We ran HSE06 on Y2SeH4 in R-3m and found that its unit-cell volume (hexagonal axes, Z = 3) is 260.8 Å³ and its volume per atom is 12.42 Å³.